formula  space group  theory  result
LaZnSn  No. 194  r2SCAN  cell volume (Z = 2) 158.4 Å³
YPd2Ga  No. 62  r2SCAN  conventional cell volume 291.2 Å³; number of formula units Z 4
Te  C2  LDA  cell volume V (6 atoms) 192.7 Å³
LuAgSe2  No. 166  r2SCAN+rVV10  volume of the unit cell (hexagonal axes) 275.3 Å³; number of formula units Z 3
CuAu-ordered Ga2PAs  No. 115  GFN1-xTB (tight binding)  unit cell volume 92.69 Å³; number of atoms in the cell 4; volume per atom 23.17 Å³
HfCoNiSi2  No. 119  HSE06  unit-cell volume 135.1 Å³; number of formula units Z 2
NaNbO3  Pm-3m  r2SCAN+D3(BJ)  unit-cell volume 61.11 Å³; number of formula units Z 1
Y2RuRh  No. 225  r2SCAN  volume of the conventional unit cell 314.9 Å³; number of formula units Z 4